According to MACE-MPA-0 (machine-learned potential), the strontium tantalum oxide Sr2Ta2O7 [C2/m] has a unit-cell volume (22 atoms) of 403.3 Å³. According to GGA-PBE, the Gd-Pt-In compound GdPt4In [F-43m] has a unit cell volume of 450.0 Å³ and a number of atoms in the cell of 24. At the r2SCAN+rVV10 level, C12H9ClN4O6 [P2_1] shows a unit-cell volume (64 atoms) of 643.2 Å³ and a volume per atom of 10.05 Å³. At the r²SCAN level, Ca2B2O5 [P-1] shows a cell volume V (9 atoms) of 109.2 Å³.